Computed values

* RbCeMnSe$_{3}$ (Cmcm): r²SCAN+rVV10 mean electron effective mass 9.00 electron masses
* Ba$_{3}$Mg$_{3}$AsP$_{2}$H$_{3}$ (R3): BLYP mean electron effective mass 0.51 electron masses